Simulation summary

Within r2SCAN meta-GGA, Sr2HfZrO6 in Fm-3m is found to have a cell volume of 564.7 Å³, a number of atoms in the cell of 40 and a volume per atom of 14.12 Å³. NiPtGa in P63/mmc was studied in r2SCAN meta-GGA, where its cell volume equals 78.84 Å³, its number of atoms in the cell equals 6 and its volume per atom equals 13.14 Å³. NdHfIr in P4/nmm was studied in r2SCAN meta-GGA, where its cell volume (6 atoms) equals 143.4 Å³. Within PET-MAD-S 1.6+D3(BJ) (machine-learned potential), InGaSe₂ in P3m1 is found to have a cell volume of 214.0 Å³ and a number of formula units Z of 2.